Task: estimate the DFT-PBEsol result for Mg2CdSnSe4 (C2).
Answer: cell volume 720.8 Å³, number of atoms in the cell 32 and volume per atom 22.52 Å³